With r2SCAN meta-GGA, we obtain for Ca2PtCu3Al4 [P-4m2] a width of the hyperbolic frequency range of 0.00 eV and an average imaginary part of the interband relative permittivity (800–2500 nm) of 47.

With DFT (PBEsol), we obtain for Ca2YGa3 [P4/mmm] a lowest q = 0 optical phonon frequency ν_opt (minus sign if imaginary) of 83.97 cm^-1.

With r2SCAN meta-GGA, we obtain for tetragonal TiTaN₂ [P4/mmm] a formation enthalpy of -1.50 eV per atom.

With HISS, we obtain for the (100) surface of HfV2P [Cmcm] (8.3 Å film) a vacuum work function of 3.29 eV.

With r2SCAN meta-GGA, we obtain for orthorhombic BaIrTe₃ [Pnma] a density of 7.71 g/cm3.

With r2SCAN+rVV10, we obtain for tetragonal MgHg₂ZnS₄ [I4̄] an incompressibility of 66 GPa.

With r2SCAN meta-GGA, we obtain for ScCu2 [I4/mmm] a shear modulus μ of 46.8 GPa, a modulus of elasticity of 123 GPa, a Poisson's ratio (μ) of 0.32, a density of 6.42 g/cm3, an incompressibility K of 112 GPa and a universal elastic anisotropy (AU) of 1.4.

Calculations on cubic Pu₂MnH₆ [Fm3̄m] with r2SCAN meta-GGA yield a magnetisation μ0M of 1.42 T and a DOS spin polarization at EF of 100 %.

Calculations on rhombohedral RbBrCl₂ [R3̄m] with DFT-LDA yield a stiffness matrix element C13 of 8.04 GPa, a stiffness matrix element C33 of 54.85 GPa, a stiffness matrix element C44 of 7.56 GPa, a ν (Hill average) of 0.318, a polycrystalline P-wave velocity of 3.049 km s⁻¹ and a transverse acoustic velocity vT in polycrystalline form of 1.575 km s⁻¹.

With r2SCAN with HSE06 band edges, we obtain for the N_{Se} defect in monoclinic Cu₂Al₂SeS₃ [C2] (remark: further charges may be stable) an E_ZPL (electron capture, initial charge 0) of 2.17 eV, a lattice reorganization energy λ (e⁻ capture, initial q = 0) of 0.17 eV, an average phonon energy for electron capture in charge state 0 of 54 meV, a lower bound to the Huang-Rhys S factor for electron capture at a centre in charge state 0 of 3.2, a classical energy barrier to non-radiative electron capture by the defect in charge state 0 of 5.79 eV and a vertical emission energy for radiative electron capture by the 0 state of 2.00 eV.

Calculations on orthorhombic Sr₃ZnGe₂ [Pnma] with r2SCAN meta-GGA yield a N(EF) of 0.32 per eV per atom.

With r2SCAN with HSE06 band edges, we obtain for the V_{Ga} defect in orthorhombic ZnGaON [Pca2₁] (in equilibrium with the host's decomposition products) (remark: further charges may be stable) a formation energy E_f of the defect with charge +3 for a Fermi level at the top of the valence band of 3.15 eV, a formation energy E_f of the defect with charge +2 for a Fermi level at the top of the valence band of 4.41 eV, a formation energy E_f of the defect with charge +1 for a Fermi level at the top of the valence band of 5.22 eV, a formation energy E_f of the defect with charge 0 for a Fermi level at the top of the valence band of 6.83 eV, a formation energy E_f of the defect with charge -1 for a Fermi level at the top of the valence band of 8.43 eV and a formation energy E_f of the defect with charge -2 for a Fermi level at the top of the valence band of 10.80 eV.